- GaSb/InAs0.75P0.25 heterojunction, (001) orientation, at the in-plane lattice constant of GaSb: HSE06 + SOC electron barrier from the first layer into the second -0.756 eV, hole barrier from the first layer into the second 0.602 eV, theoretical first layer's gap 0.589 eV, theoretical second layer's gap 0.435 eV
- Cd0.125Mg0.875Se/ZnSe0.625Te0.375 heterojunction, (001) orientation, at the in-plane lattice constant of InP: HSE06 + SOC electron barrier from the first layer into the second -0.064 eV, hole barrier from the first layer into the second -1.246 eV, theoretical first layer's gap 3.148 eV, theoretical second layer's gap 1.838 eV
- Ge/Si on Si0.09375Ge0.90625(001): HSE06 + SOC electron barrier from the first layer into the second -0.755 eV, hole barrier from the first layer into the second 0.570 eV, theoretical first layer's gap 0.712 eV, theoretical second layer's gap 0.527 eV; vs observed: the interface of Ge with Si: conduction band offset = 0.16 eV (Si's edge is the higher, average over several interfaces, amorphous or crystalline overlayers, photoemission), valence band offset = 0.22 eV (in size, strained Si on Ge(001), XPS)
- Hg0.3125Zn0.25Mg0.4375Se/Al0.8125Ga0.1875As0.25Sb0.75 heterojunction, (110) orientation, at the in-plane lattice constant of InP: HSE06 + SOC (remark: this method failed a lab check: barrier for electrons) electron barrier from the first layer into the second 0.844 eV
- In0.4375Ga0.5625As/In0.4375Al0.4375Ga0.125As on In0.375Al0.625As(001): HSE06 + SOC electron barrier from the first layer into the second 0.423 eV, hole barrier from the first layer into the second 0.228 eV, theoretical first layer's gap 0.719 eV, theoretical second layer's gap 1.37 eV
- Zn0.25Cd0.75Se/Cd0.5625Mg0.4375S0.6875Se0.3125 on InP(001): HSE06 + SOC electron barrier from the first layer into the second 0.422 eV, hole barrier from the first layer into the second 0.716 eV, theoretical first layer's gap 1.51 eV, theoretical second layer's gap 2.64 eV
- GaSb/Al0.9375Ga0.0625As0.3125Sb0.6875 heterojunction, (001) orientation, at the in-plane lattice constant of GaSb: HSE06 + SOC electron barrier from the first layer into the second 0.275 eV, hole barrier from the first layer into the second 0.496 eV, theoretical first layer's gap 0.589 eV, theoretical second layer's gap 1.361 eV
- GaAs/In0.1875Al0.8125As0.625P0.375 heterojunction, (001) orientation, at the in-plane lattice constant of GaAs: HSE06 + SOC electron barrier from the first layer into the second 0.124 eV, hole barrier from the first layer into the second 0.584 eV, theoretical first layer's gap 1.304 eV, theoretical second layer's gap 2.012 eV
- PbTiO3/NaTa0.5Sb0.5O3 heterojunction, (001) orientation, at the in-plane lattice constant of CaTiO3: a dielectric-dependent hybrid + SOC (remark: this method failed a lab check: barrier for electrons) electron barrier from the first layer into the second 1.26 eV
- Zn0.1875Cd0.125Mg0.6875S/Zn0.1875Mg0.8125S0.5625Se0.4375 heterojunction, (001) orientation, at the in-plane lattice constant of MgS0.875Se0.125: HSE06 + SOC electron barrier from the first layer into the second 0.131 eV, hole barrier from the first layer into the second -0.279 eV, theoretical first layer's gap 3.76 eV, theoretical second layer's gap 3.62 eV
- Hg0.1875Mg0.8125S/ZnS0.125Se0.875 heterojunction, (001) orientation, at the in-plane lattice constant of GaAs: HSE06 + SOC electron barrier from the first layer into the second 0.228 eV, hole barrier from the first layer into the second -1.061 eV, theoretical first layer's gap 3.195 eV, theoretical second layer's gap 2.362 eV
- ZnS0.25Se0.75/Zn0.375Mg0.625S0.1875Se0.8125 on MgS(001): HSE06 + SOC electron barrier from the first layer into the second 0.171 eV, hole barrier from the first layer into the second 0.484 eV, theoretical first layer's gap 2.432 eV, theoretical second layer's gap 3.086 eV
- In0.375Al0.625P/In0.0625Al0.9375As on GaAs(001): HSE06 + SOC electron barrier from the first layer into the second 0.105 eV, hole barrier from the first layer into the second -0.323 eV, theoretical first layer's gap 2.141 eV, theoretical second layer's gap 1.923 eV
- GaAs0.6875P0.3125/Al0.3125Ga0.6875As0.75P0.25 on AlAs0.4375P0.5625(001): HSE06 + SOC electron barrier from the first layer into the second -0.010 eV, hole barrier from the first layer into the second 0.143 eV, theoretical first layer's gap 1.750 eV, theoretical second layer's gap 1.884 eV
- Ge/Si0.03125Ge0.84375Sn0.125 on Si0.03125Ge0.96875(001): HSE06 + SOC electron barrier from the first layer into the second -0.0534 eV, hole barrier from the first layer into the second -0.230 eV, theoretical first layer's gap 0.714 eV, theoretical second layer's gap 0.431 eV
- MgSe/MgSe0.875Te0.125 heterojunction, (001) orientation, at the in-plane lattice constant of MgSe: HSE06 + SOC electron barrier from the first layer into the second -0.00763 eV, hole barrier from the first layer into the second -0.446 eV, theoretical first layer's gap 3.52 eV, theoretical second layer's gap 3.07 eV
- InP/In0.5Ga0.5As0.5625P0.4375 on InP(001): HSE06 + SOC electron barrier from the first layer into the second -0.068 eV, hole barrier from the first layer into the second -0.334 eV, theoretical first layer's gap 1.384 eV, theoretical second layer's gap 0.983 eV
- Ba0.5Sr0.5Hf0.5Ti0.5O3/AgNbO3 heterojunction, (001) orientation, at the in-plane lattice constant of Ba0.5Sr0.5Hf0.5Ti0.5O3: a dielectric-dependent hybrid + SOC (remark: this method failed a lab check: barrier for electrons) electron barrier from the first layer into the second -1.239 eV
- Si0.15625Ge0.84375/Si0.8125Ge0.0625Sn0.125 heterojunction, (001) orientation, at the in-plane lattice constant of Si0.15625Ge0.84375: HSE06 + SOC electron barrier from the first layer into the second -0.430 eV, hole barrier from the first layer into the second 0.260 eV, theoretical first layer's gap 0.903 eV
- Si0.96875Sn0.03125/Si0.46875Ge0.53125 heterojunction, (001) orientation, at the in-plane lattice constant of Si: HSE06 + SOC electron barrier from the first layer into the second 0.199 eV, hole barrier from the first layer into the second -0.412 eV, theoretical first layer's gap 0.971 eV, theoretical second layer's gap 0.758 eV
- Si0.59375Ge0.375Sn0.03125/Si0.5Ge0.5 heterojunction, (001) orientation, at the in-plane lattice constant of Si0.5Ge0.5: HSE06 + SOC electron barrier from the first layer into the second 0.055 eV, hole barrier from the first layer into the second -0.011 eV, theoretical first layer's gap 0.924 eV, theoretical second layer's gap 0.968 eV
- β-Ga2O3/β-Al0.25Ga1.75O3 on β-In0.25Ga1.75O3(010): a dielectric-dependent hybrid + SOC electron barrier from the first layer into the second 0.223 eV, theoretical first layer's gap 4.86 eV, theoretical second layer's gap 5.05 eV
- CdS/CdS0.625Se0.375 heterojunction, (001) orientation, at the in-plane lattice constant of Zn0.125Mg0.875Se: HSE06 + SOC electron barrier from the first layer into the second -0.057 eV, hole barrier from the first layer into the second -0.283 eV, theoretical first layer's gap 2.080 eV, theoretical second layer's gap 1.740 eV
- InP/Zn0.25Cd0.25Mg0.5Se heterojunction, (110) orientation, at the in-plane lattice constant of InP: HSE06 + SOC (remark: this method failed a lab check: barrier for electrons) electron barrier from the first layer into the second 0.358 eV
- AlAs0.125Sb0.875/In0.125Ga0.875Sb heterojunction, (001) orientation, at the in-plane lattice constant of GaSb: HSE06 + SOC electron barrier from the first layer into the second -0.507 eV, hole barrier from the first layer into the second -0.548 eV, theoretical first layer's gap 1.508 eV, theoretical second layer's gap 0.453 eV
- Hg0.0625Zn0.625Cd0.3125S/Zn0.75Cd0.25Se0.9375Te0.0625 on ZnSe(001): HSE06 + SOC electron barrier from the first layer into the second 0.118 eV, hole barrier from the first layer into the second -0.739 eV, theoretical first layer's gap 2.459 eV, theoretical second layer's gap 1.837 eV
- In0.5Ga0.5Sb/In0.375Al0.625Sb heterojunction, (001) orientation, at the in-plane lattice constant of In0.375Al0.625Sb: HSE06 + SOC electron barrier from the first layer into the second 0.687 eV, hole barrier from the first layer into the second 0.288 eV, theoretical second layer's gap 1.23 eV
- Cd0.875Mg0.125Te/MgSe0.125Te0.875 heterojunction, (110) orientation, at the in-plane lattice constant of MgSe0.125Te0.875: HSE06 + SOC electron barrier from the first layer into the second 0.672 eV, hole barrier from the first layer into the second 0.761 eV, theoretical first layer's gap 1.441 eV, theoretical second layer's gap 2.873 eV
- In0.125Al0.875As0.5P0.5/In0.5Al0.5P heterojunction, (001) orientation, at the in-plane lattice constant of GaAs: HSE06 + SOC electron barrier from the first layer into the second 0.137 eV, hole barrier from the first layer into the second 0.109 eV, theoretical first layer's gap 1.953 eV, theoretical second layer's gap 2.199 eV
- NaTaO3/BaTiO3 on NaTaO3(001): a dielectric-dependent hybrid + SOC (remark: this method failed a lab check: barrier for electrons) electron barrier from the first layer into the second -0.552 eV
- K0.5Ag0.5TaO3/Ba0.5Pb0.5Zr0.5Ge0.5O3 heterojunction, (001) orientation, at the in-plane lattice constant of PbSn0.75Ti0.25O3: a dielectric-dependent hybrid + SOC (remark: this method failed a lab check: barrier for electrons) electron barrier from the first layer into the second 1.139 eV
- In0.1875Ga0.8125P0.5Sb0.5/AlP heterojunction, (001) orientation, at the in-plane lattice constant of GaAs: HSE06 + SOC electron barrier from the first layer into the second -0.645 eV, hole barrier from the first layer into the second 1.42 eV, theoretical first layer's gap 1.11 eV, theoretical second layer's gap 1.89 eV